Calculated properties

formula; symmetry; method; result
Ba₂ZrSnO₆; P4/mmm, no. 123; GGA-PBE; volume of the conventional unit cell (10 atoms) 148.3 Å³
Zr₂AuAs₄; P4̄m2, no. 115; HSE12s+SOC; "volume of the conventional unit cell 135.2 Å³; number of atoms in the cell 7; volume per atom 19.32 Å³"
LiMgZrAu; F4̄3m, no. 216; PET-OMAD-S+D3(BJ) (machine-learned potential); "volume of the conventional unit cell (16 atoms) 267.3 Å³; volume per atom 16.71 Å³"
LaCuP; P6₃/mmc, no. 194; r²SCAN; volume of the conventional unit cell (Z = 2) 119.9 Å³
Zn8Se4Te3S; R3m; SevenNet-0+D3(BJ) (machine-learned potential); volume of the conventional unit cell (hexagonal axes, 48 atoms) 1168 Å³
Sc₂O₃; C2/m, no. 12; r2SCAN+rVV10; "volume of the conventional unit cell 238.7 Å³; number of atoms in the cell 20; volume per atom 11.94 Å³"
Sc₆Ni₃PtCu₆; P6̄, no. 174; PET-OMat-S (machine-learned potential); "volume of the conventional unit cell 258.7 Å³; number of formula units Z 1"
Y₂Sc₂CBr₄Cl; C2/m, no. 12; r2SCAN+rVV10; volume of the conventional unit cell (Z = 2) 472.0 Å³